DFT results

Compound & Space group & Method & Result \\
\hline
YScAl2 & P4/mmm, #123 & r2SCAN & Fermi-level density of states 0.39 per eV per atom \\
HfMoMn & Imma, #74 & r2SCAN & partial DOS of Hf 5d states at EF per eV and Hf atom 0.53; partial DOS of Mo 4d states at EF per eV and Mo atom 0.50; partial DOS of Mn 3d states at EF per eV and Mn atom 0.53 \\